Computed values

formula  symmetry  theory  volume of the unit cell [Å³]  number of formula units Z
Na6AsPS8  Pm  PBEsol  420.0  1